We ran DFT-r2SCAN on Ti2Zr2N3 in C2/m and found that its ratio of the second-greatest to the greatest of the three principal plasma energies is 0.91, its share of sunlight that a flat surface absorbs is 43 %, its transmittance of daylight through a film 200 nm thick is 0.00 %, its plasmonic quality −ε1/ε2 at 555 nm is 0.00, its reflectance at 555 nm is 53 % and its contrast of the reflectance between polarisations at 555 nm is 3 points.

We ran DFT-r2SCAN on Al6Fe5 in I4/mmm and found that its ratio of the second-greatest to the greatest of the three principal plasma energies is 1, its share of sunlight that a flat surface absorbs is 50 %, its transmittance of daylight through a film 10 nm thick is 31 %, its plasmonic quality −ε1/ε2 at 250 nm is 0.00, its reflectance at 250 nm is 43 % and its contrast of the reflectance between polarisations at 250 nm is 5 points.

We ran r2SCAN+rVV10 on Bi2Sr in C2/m and found that its ratio of the second-greatest to the greatest of the three principal plasma energies is 0.64, its share of sunlight that a flat surface absorbs is 46 %, its transmittance of daylight through a film 200 nm thick is 0.00 %, its plasmonic quality −ε1/ε2 at 555 nm is 0.25, its reflectance at 555 nm is 53 % and its contrast of the reflectance between polarisations at 555 nm is 41 points.